When RhPdInSn (F-43m) is calculated with DFT-r2SCAN, the bulk modulus K is 145 GPa.

We ran r2SCAN+rVV10 on Rh₂BaSb (R3̄m) and found that its bulk modulus K is 73 GPa.

We ran DFT-r2SCAN on PtVB (Cmcm) and found that its ε_1 at 633 nm is -1.2 and its imaginary part of the dielectric function at 633 nm is 27.

When PdAg5Zn6 (Immm) is calculated with DFT-r2SCAN, the unscreened free-carrier plasma energy ħω_p is 8.55 eV, the lowest principal unscreened plasma frequency is 8.06 eV, the −ε_1/ε_2 at 633 nm is 7.5, the opaque-surface solar absorptance α_sol is 16 %, the visible light transmittance of a 10 nm film is 61 % and the hyperbolic bandwidth is 0.00 eV.

We ran DFT-r2SCAN on PtNi₈V₂ (C2/m) and found that its maximum ρλ over the transport axes is 17.4 ×10⁻¹⁶ Ω m² and its spin polarisation of the current is 5 %.

When the (110) surface of Pd2CdPb (Fm-3m) is calculated with r2SCAN+rVV10, the specific surface energy is 1.02 J/m^2.

We ran DFT-r2SCAN on LiCdBO3 (P-6) (remark: signs depend on the cell's orientation) and found that its optical-phonon contribution to the Pockels tensor element r11 is -0.29 pm/V and its optical-phonon contribution to the Pockels tensor element r22 is -0.55 pm/V.

When amorphous Ta0.9Sc0.1O2.4 on monolayer WS2 is calculated with DFT-r2SCAN (remark: a learned potential made the glass; this method failed its lab check), the density of the dielectric is 6.589 g/cm^3 and the optical dielectric constant of the insulator is 3.896.

We ran DFT-HSE06 on HfHo₃Na₃S₈ (R3̄m) (remark: 4f levels left out) and found that its calculated lowest direct bandgap is 2.86 eV, its calculated energy gap including spin-orbit interaction is 2.79 eV and its calculated direct gap E_g,dir with spin-orbit coupling included is 2.79 eV.

We ran DFT-r2SCAN on LiMgN₂H₁₈B₃ (P6₃/m) and found that its d_NN(N–H) is 1.02 angstrom, its d_NN(B–H) is 1.22 angstrom, its d_NN(Li–H) is 1.98 angstrom and its d_NN(Mg–H) is 2.10 angstrom.

When GeBr3 (R-3) is calculated with HSE06+D3, the electron effective mass m* is 1.29 m₀.

We ran TASK on AlRbS₂ (Ama2) and found that its median photon energy of the optical transitions is 9.425 eV.